According to r2SCAN+U, Cd2NiO4 (P4122) has a unit-cell volume of 335.2 Å³ and a number of atoms in the cell of 28. At the AM05 level, B2 ScRu (Pm-3m) shows a unit-cell volume (2 atoms) of 31.72 Å³ and a volume per atom of 15.86 Å³.